{"compound": "tetragonal scandium copper phosphide ScCu₄P₂", "space_group": "P4₂/mnm", "method": "DFT-LDA", "total magnetic moment per formula unit [μB]": 0.00}
{"compound": "Mn3Co3GaGe", "space_group": "P4mm", "method": "DFT (PBE)", "remark": "another spin order may be lower", "total magnetic moment per formula unit [μB]": 9.43}
{"compound": "Mg4NiSiH4", "space_group": "Amm2", "method": "r2SCAN meta-GGA", "total magnetic moment per formula unit [μB]": 0.00}
{"compound": "rhombohedral magnesium scandium aluminum oxide MgScAlO₄", "space_group": "R3m", "method": "r2SCAN meta-GGA", "total magnetic moment per formula unit [μB]": 0.00}
{"compound": "monoclinic Ag-Rh-Ni-Pt compound AgRh₃Ni₄Pt", "space_group": "Cm", "method": "r2SCAN meta-GGA", "remark": "another spin order may be lower", "total magnetic moment per formula unit [μB]": 6.88}
{"compound": "hexagonal niobium iron germanide NbFeGe", "space_group": "P6̄2m", "method": "r2SCAN meta-GGA", "total magnetic moment per formula unit [μB]": 0.00}
{"compound": "NiIr3Co4", "space_group": "C222", "method": "r2SCAN meta-GGA", "remark": "another spin order may be lower", "total magnetic moment per formula unit [μB]": 9.58}
{"compound": "monoclinic molybdenum nickel germanide MoNi₃Ge₄", "space_group": "Pm", "method": "r2SCAN meta-GGA", "total magnetic moment per formula unit [μB]": 0.00}
{"compound": "Hf2TiCrN4", "space_group": "Imma", "method": "HSE06 hybrid DFT", "remark": "another spin order may be lower", "total magnetic moment per formula unit [μB]": 1.83}
{"compound": "trigonal iron silicide Fe₅Si", "space_group": "P3̄m1", "method": "EV93", "total magnetic moment per formula unit [μB]": 10.01}
{"compound": "Bi2MgTiO6", "space_group": "P21/c", "method": "r2SCAN meta-GGA", "total magnetic moment per formula unit [μB]": 0.00}
{"compound": "Sc2TcSi2", "space_group": "C2/m", "method": "r2SCAN meta-GGA", "total magnetic moment per formula unit [μB]": 0.00}
{"compound": "Co4ZnAl3", "space_group": "Im-3m", "method": "r2SCAN meta-GGA", "total magnetic moment per formula unit [μB]": 0.00}
{"compound": "Pb3ZrO5", "space_group": "P-1", "method": "r2SCAN+rVV10", "total magnetic moment per formula unit [μB]": 0.00}
{"compound": "rhombohedral Sc₇BCl₁₂", "space_group": "R3", "method": "r2SCAN meta-GGA", "total magnetic moment per formula unit [μB]": 0.00}
{"compound": "β-chromic phosphate", "method": "PBE+U", "total magnetic moment per formula unit [μB]": 0.00}